Calculated properties

Task: estimate the hybrid DFT (HSE06) result for Te vacancy in ZnTe (F-43m) (remark: v_Te can rearrange into a lower defect).
Answer: metastable transition level ε(2+/+) measured from the VBM 1.56 eV, metastable transition level ε(2+/+) measured down from the CBM 0.67 eV, metastable transition level ε(+/0) measured from the VBM 0.57 eV and metastable transition level ε(+/0) measured down from the CBM 1.67 eV

Task: estimate the r2SCAN+U result for Mn3AsO8 (P63mc).
Answer: Mn 3d partial density of states at the Fermi level per eV per Mn atom 0.40, As 4s partial density of states at the Fermi level per eV per As atom 0.016, As 4p partial density of states at the Fermi level per eV per As atom 0.045 and O 2p partial density of states at the Fermi level per eV per O atom 0.15

Task: estimate the DFT-PBEsol result for Fr2NaInF6 (Fm-3m, No. 225).
Answer: lowest q = 0 optical phonon frequency ν_opt (minus sign if imaginary) 56.99 cm-1, relative permittivity ε_r (electronic contribution, averaged over directions) 2.508, isotropically averaged refractive index n(λ → ∞) 1.584 and birefringence n_∥ − n_⊥ relative to the optic axis 0.000

Task: estimate the DFT (r2SCAN) result for Y2PdCu4Ga3 (P-4m2, No. 115).
Answer: gallium 4s occupation number per atom 1.3, mean energy of the filled gallium 4s states measured from the Fermi level -6.76 eV, gallium 4p occupation number per atom 2.6 and mean energy of the filled gallium 4p states measured from the Fermi level -2.80 eV

Task: estimate the DFT (r2SCAN) result for LuHfH4 (P4/mmm, No. 123).
Answer: calculated E_gap with SO coupling 0.00 eV

Task: estimate the rev-vdW-DF2 result for CaZr2Pt2 (I4/mmm, No. 139).
Answer: formation energy from the elements -0.83 eV per atom

Task: estimate the hybrid DFT (HSE06) result for an Al_{Sn} center (site 1 of 2) in Pb3Sn3S2Se4 (P-3m1, No. 164) (on 1 of 12 sublattice sites).
Answer: calculated widest band gap in the vicinity of the Fermi level 0.291 eV and calculated highest occupied to lowest unoccupied eigenvalue gap 0.000 eV

Q: What does PET-OMat-S (machine-learned potential) give for In2Cu3 (R-3m, No. 166)?
A: The lowest q = 0 optical phonon frequency ν_opt (minus sign if imaginary) is 45.83 cm-1.

Q: What does HSE06 with spin–orbit coupling give for the Zn0.125Mg0.875S0.6875Te0.3125–ZnTe0.6875S0.3125 heterointerface, coherently strained to (001)-oriented ZnS0.25Te0.75?
A: The conduction band offset (ZnTe0.6875S0.3125 relative to Zn0.125Mg0.875S0.6875Te0.3125) is -0.267 eV, the valence band offset (Zn0.125Mg0.875S0.6875Te0.3125 relative to ZnTe0.6875S0.3125) is -0.754 eV, the calculated band gap of Zn0.125Mg0.875S0.6875Te0.3125 is 2.758 eV and the calculated band gap of ZnTe0.6875S0.3125 is 1.738 eV.

Task: estimate the SevenNet-0+D3(BJ) (machine-learned potential) result for Be3PbS3Se (P3m1, No. 156).
Answer: elastic stiffness constant C11 109.0 GPa, elastic stiffness constant C12 43.93 GPa, elastic stiffness constant C13 37.72 GPa, elastic stiffness constant C33 140.9 GPa and elastic stiffness constant C44 -32.91 GPa

Q: What does SevenNet-l3i5 (machine-learned potential) give for ZnAlB4 (Immm)?
A: The lowest q = 0 optical phonon frequency ν_opt (minus sign if imaginary) is -152.9 cm-1.

Q: What does DFT (r2SCAN) give for BaZn3Al4 (P4/mmm, No. 123)?
A: The colour parameter L* is 81, the color coordinate a* is 2, the b* value is -5 and the chroma in the CIE L*a*b* colour space is 5.

Task: estimate the DFT (r2SCAN) result for Ca4TiN4 (P-1, No. 2).
Answer: compression modulus 97 GPa

Task: estimate the r2SCAN+U result for Sr8Mn7VSe8O48 (P312, No. 149).
Answer: G-modulus 58 GPa and Young's modulus E 149 GPa

Task: estimate the hybrid DFT (HSE06) result for the (110) CoSbS surface (P213, No. 198) (CoSbS-terminated, with Co beneath, from the bulk band edges).
Answer: surface IP 5.97 eV

Q: What does optB88-vdW give for Hf2ZnN (R-3m)?
A: The DOS within ~0.2 eV of E_F is 0.411 states/eV per atom and the avg. Fermi velocity v_F is 4.494 10⁵ m/s.

Q: What does r2SCAN's bands fitted to HSE06's (with spin-orbit coupling) give for ordered Hg0.25Zn0.75Se (Pmn21, No. 31)?
A: The bandgap of the input band structure (HSE06 with SOC) is 1.50 eV.

Q: What does DFT (r2SCAN) give for Sc6IrAg5 (Immm, No. 71)?
A: The distance between the nearest scandium and iridium atoms is 2.79 Å and the distance between the nearest scandium and silver atoms is 2.87 Å.

Task: estimate the DFT (r2SCAN) result for MgAg2Mn2O6 (R-3, No. 148).
Answer: cell volume per atom 11.4 Å³/atom

Q: What does DFT (r2SCAN) give for TiPtZn2 (F-43m)?
A: The Fermi-level density of states g(E_F) in the presence of SOC is 0.36 per eV per atom and the binding energy per atom relative to free atoms (SOC included) is 3.78 eV per atom.

Q: What does r2SCAN+rVV10 give for CH10BN3 (I41/amd)?
A: The E_hull is 251 meV/atom, the atomisation energy per atom is 3.67 eV per atom and the crystallographic density D_x is 0.99 g cm⁻³.

In the lab, Ag (Fm-3m) shows a refractive index of 0.06 (at 600 nm).
Q: What does SCAN give for Ag (Im-3m, No. 229)?
A: The R(589 nm) is 95.46 %, the refractive index at a wavelength of 589 nm is 0.110, the refractive index at a wavelength of 193 nm is 1.139 and the Im(ñ) at 193 nm is 1.098.

Q: What does DFT (r2SCAN) give for LaNi4Zn (Cmmm, No. 65)?
A: The colour parameter L* is 82, the color coordinate a* is 0.00, the b* value is 5 and the chroma in the CIE L*a*b* colour space is 5.

Task: estimate the r2SCAN+rVV10 result for CuScTe2 (C2/m, No. 12).
Answer: hole eff. mass (3° from bc-plane normal) 0.20 m_e, hole effective mass along the b axis 0.68 m_e and m_h at 3° to [001] 0.82 m_e